Values from experiment

## Mo5Si3 (hexagonal, P63/mcm, 16 atoms per cell, stabilized by carbon)
Measured results
volume of the conventional unit cell: 228.6 Å³